Computed values

formula & space group & method & result \\
\hline
SrInNbO5 & C2/c & r2SCAN with spin–orbit coupling & energy separation of the spin-split valence bands 0.00 meV; valence-band linear Rashba/Dresselhaus spin-splitting coefficient 0.00 eV Å; conduction-electron spin splitting 0.00 meV; k-linear conduction-band spin-splitting coefficient 0.00 eV Å \\
Ca1 Ce1 P2 & I4$_{1}$/amd, tetragonal & HSE06 & calculated minimum direct band gap 1.02 eV \\
Pa3IBr7 & P3m1 & r2SCAN+rVV10 & mean atomic volume 31.9 Å³/atom \\
Pnma NiGe(011) on Pmn21 Cu2MgSiSe4(110) & - & r2SCAN+rVV10 & minimum interfacial distance 2.35 Å; interfacial dipole 0.17 eV \\